## Co5IrNi3 (P31m, trigonal)
r²SCAN results
min. optical phonon freq. at Γ (imag. as negative): 106.2 cm^-1

## Al4As3GaN2 (I-4m2, tetragonal)
GGA-PBEsol results
min. optical phonon freq. at Γ (imag. as negative): 61.45 cm^-1

## CsIO6Pb (P312, trigonal), at 5 GPa
r²SCAN results
min. optical phonon freq. at Γ (imag. as negative): 75.25 cm^-1
mean electronic dielectric constant ε∞: 3.325
directionally averaged long-wavelength refractive index: 1.823

## delta′-NTi2, +2% equibiaxial strain in (001)
r²SCAN results
min. optical phonon freq. at Γ (imag. as negative): 215.4 cm^-1

## BiCs2F5O (I4mm, tetragonal)
MACE-MPA-0 (machine-learned potential) results
remark: doubtful: it relaxed to a cell whose proportions differ from the given one's by over 8%
min. optical phonon freq. at Γ (imag. as negative): 22.30 cm^-1

## AlN5Sc2Y2 (R3m, rhombohedral), uniaxially strained by -2% along [1-100]
HSE results
min. optical phonon freq. at Γ (imag. as negative): 104.2 cm^-1

## InLuScZn (I4/mmm, tetragonal), +3% equibiaxial strain in (110)
r²SCAN results
min. optical phonon freq. at Γ (imag. as negative): 60.51 cm^-1

## AuSn3Sr (I4mm, tetragonal)
PET-OMat-S (machine-learned potential) results
min. optical phonon freq. at Γ (imag. as negative): 32.61 cm^-1

## ScNaSe2 (R3m), on the lattice of ScAgSe2
r²SCAN results
min. optical phonon freq. at Γ (imag. as negative): 82.41 cm^-1
mean electronic dielectric constant ε∞: 5.802
directionally averaged long-wavelength refractive index: 2.409
refractive index difference ne − no: -0.532

## As2SSc3 (Immm, orthorhombic), -2% equibiaxial strain in (100)
PET-MAD-S 1.6 (machine-learned potential) results
min. optical phonon freq. at Γ (imag. as negative): 108.8 cm^-1

## Al4Ti2Zr (I4/mmm, tetragonal)
GGA-PBEsol results
min. optical phonon freq. at Γ (imag. as negative): 126.3 cm^-1
ab-plane electron-phonon resistivity at 300 K: 44.95 micro-ohm cm
phonon-induced electrical resistivity in the c direction at 300 K: 20.90 micro-ohm cm
dimensionless electron–phonon coupling λel-ph: 0.379
electronic mean free path ℓ at 300 K: 4.312 nm

## Ga3InP3Sb (Amm2, orthorhombic)
MACE-MPA-0 (machine-learned potential) results
min. optical phonon freq. at Γ (imag. as negative): 53.87 cm^-1

## AlBa2NbO6 (Fm-3m, cubic), uniaxially strained by +1% along [111]
GGA-PBEsol results
min. optical phonon freq. at Γ (imag. as negative): 129.5 cm^-1
mean electronic dielectric constant ε∞: 4.945
directionally averaged long-wavelength refractive index: 2.224
refractive index difference ne − no: 0.004

## Al2NbTi2 (Amm2, orthorhombic)
GGA-PBEsol results
min. optical phonon freq. at Γ (imag. as negative): 35.63 cm^-1

## Ga2Te5 (I4/m, tetragonal), +2.25% strain along [100], no Poisson relaxation
GGA-PBEsol results
min. optical phonon freq. at Γ (imag. as negative): 59.01 cm^-1

## N6TaW5 (P3m1, trigonal)
PET-OMat-S (machine-learned potential) results
min. optical phonon freq. at Γ (imag. as negative): 31.32 cm^-1

## B4Ba2CoIr2Rh (C222, orthorhombic)
PET-OMat-S (machine-learned potential) results
min. optical phonon freq. at Γ (imag. as negative): 66.29 cm^-1

## Ga3RuZn2 (R-3m, rhombohedral)
PET-OMat-S (machine-learned potential) results
min. optical phonon freq. at Γ (imag. as negative): -80.71 cm^-1

## InN2Sc (Pmmn, orthorhombic)
r²SCAN results
min. optical phonon freq. at Γ (imag. as negative): 117.5 cm^-1
Tr(κL)/3 at 300 K: 12.70 W/(m·K)
average lattice thermal conductivity of the isotopically pure crystal at 300 K: 12.71 W/(m·K)

## AuPd3 (I4/mmm, tetragonal), -2.25% (100) biaxial strain, out-of-plane dimension fixed
HSE results
min. optical phonon freq. at Γ (imag. as negative): 130.3 cm^-1

## awaruite (FeNi3), +2.4% (001) biaxial strain, out-of-plane dimension fixed
MACE-MPA-0 (machine-learned potential) results
min. optical phonon freq. at Γ (imag. as negative): 170.2 cm^-1

## CV2 (P-3m1, trigonal), uniaxially strained by -2.4% along [11-20]
PET-MAD-S 1.6 (machine-learned potential) results
min. optical phonon freq. at Γ (imag. as negative): 232.0 cm^-1

## YAgOTe (R-3m)
HSE results
min. optical phonon freq. at Γ (imag. as negative): 71.56 cm^-1

## Mg2SeTe (R-3m, rhombohedral)
HSE results
min. optical phonon freq. at Γ (imag. as negative): 75.14 cm^-1